Sr2OTe in P4/nmm / PBEsol / cell volume (8 atoms) 210.2 Å³
lanthanum diantimonide in Cmce / MACE-MPA-0 (machine-learned potential) / cell volume (Z = 8) 744.4 Å³ / volume per atom 31.02 Å³
Pd2GeSi in Pmn2_1 / PBE / cell volume 126.6 Å³ / number of atoms in the cell 8
PbGeClF3 in P3m1 / r2SCAN+rVV10 / volume of the conventional unit cell 112.0 Å³ / number of atoms in the cell 6
W2CrMoO12 in Cm / r2SCAN+rVV10 / volume of the unit cell 385.5 Å³ / number of formula units Z 2
dicalcium germanate in Pbam / vdW-DF3-opt1 / volume of the conventional unit cell (14 atoms) 164.9 Å³ / volume per atom 11.78 Å³
rock-salt tantalum(II) oxide / MACE-MPA-0 (machine-learned potential) / cell volume V 88.71 Å³ / number of formula units Z 4
BiTa3O9 in Pnma / HSE06 / unit-cell volume (Z = 4) 630.8 Å³
SrPbNdCoTi2O9 in P3c1 / r2SCAN+rVV10 / unit-cell volume (30 atoms) 342.0 Å³
Rb2Ag2TiSe4 in C222 / HSE06 / volume of the conventional unit cell (Z = 2) 537.0 Å³
SrCo2SiGe in I4mm / MACE-MPA-0 (machine-learned potential) / unit cell volume (Z = 2) 173.2 Å³ / volume per atom 17.32 Å³
SrWF6 in R-3m / vdW-DF2 / cell volume (hexagonal axes, Z = 3) 348.4 Å³
Ti3TaC4 in C2/m / r²SCAN / volume of the conventional unit cell (16 atoms) 166.4 Å³
2H-stannic sulfide in P-3m1 / SevenNet-l3i5+D3(BJ) (machine-learned potential) / volume of the unit cell (3 atoms) 67.68 Å³ / volume per atom 22.56 Å³
Mg3CdSe4 in P-43m / r2SCAN+rVV10 / unit cell volume 212.3 Å³ / number of formula units Z 1
BaSrCrRuO6 in F-43m / PBE / unit cell volume 491.6 Å³ / number of atoms in the cell 40
Hf3Tc4Zn in P4/mmm / r²SCAN / unit-cell volume 132.3 Å³ / number of formula units Z 1
RbK2NaMg6Sn2O12 in C2/m / r²SCAN / unit cell volume (48 atoms) 564.5 Å³
spinel dimagnesium silicate / r2SCAN+U / cell volume V (Z = 8) 523.6 Å³
Mn4Ir2Co4NiPdGa4 in I-42m / MACE-MPA-0 (machine-learned potential) / unit cell volume 415.1 Å³ / number of atoms in the cell 32
perovskite lanthanum scandium oxide / PBE0 / conventional cell volume (Z = 4) 265.0 Å³ / volume per atom 13.25 Å³
Pd3Bi in I4/mmm / HSE06 / unit cell volume (Z = 2) 137.2 Å³
WRu6Si5 in Cmmm / r²SCAN / unit cell volume (24 atoms) 310.0 Å³
Cs2TiBrI5 in I4mm / PET-MAD-S 1.6+D3(BJ) (machine-learned potential) / volume of the conventional unit cell 721.1 Å³ / number of atoms in the cell 18 / volume per atom 40.06 Å³